Computed values

compound  symmetry  method  result
CrMo4Nb  P4/mmm  DFT (r2SCAN)  conventional cell volume (6 atoms) 91.98 Å³; volume per atom 15.33 Å³
F6Hg3Se2Ti  P-3m1  r2SCAN+D4  conventional cell volume 232.7 Å³; number of formula units Z 1
CoS2Ti3Zr3  P-62m  MACE-MPA-0 (machine-learned potential)  conventional cell volume (Z = 1) 145.9 Å³
B3InP4  P-4m2  DFT (PBEsol)  conventional cell volume (8 atoms) 114.3 Å³